Calculated properties

At the SevenNet-0 (machine-learned potential) level, Sc6Sn2C (Fm-3m) shows a cell volume (Z = 4) of 730.5 Å³.